Simulation summary

## calcium silver uranium selenide (CaAgUSe4) [Imma]
r2SCAN+rVV10 results
field gradient Vzz (Ag): -1.27 ×10²¹ V/m²
field gradient's asymmetry (Ag): 0.93
field gradient Vzz (Ca): 1.02 ×10²¹ V/m²
field gradient's asymmetry (Ca): 0.18
quadrupole coupling size (Ca): 1.01 MHz
highest NQR line (Ca): 0.215 MHz

## Cd4SnSiO8 [P2/m]
optB88-vdW results
electron effective mass: 0.14 m_e

## C4 Hg1 Mg1 N4 S4 [I-4]
r2SCAN results
remark: doubtful: two programs disagree under PBEsol
volume: 20.4 Å³/atom

## Sr7CrTa4V4O24 [Cmm2]
HSE06 results
theoretical band gap: 2.32 eV

## Ag2 Al1 Ga1 Te6 Zn2 [P1]
PET-MAD-S 1.6 (machine-learned potential) results
formation energy: -0.45 eV/atom

## barium strontium silver oxide (BaSrAg2O4) [I4/mmm]
r2SCAN results
volume: 15.8 Å³/atom

## P21/m TaSe3(10-1) on R-3m LaSb5O12(10-11)
r2SCAN+rVV10 results
shortest distance across: 1.71 Å
interface dipole: -1.66 eV

## Ge1 Mn2 Se4 [Pnma], T/K = 300
r2SCAN results
lattice thermal conductivity within one 100 nm grain (a): 0.94 W/(m K)
lattice thermal conductivity within one 100 nm grain (b): 1.3 W/(m K)
lattice thermal conductivity within one 100 nm grain (c): 1.6 W/(m K)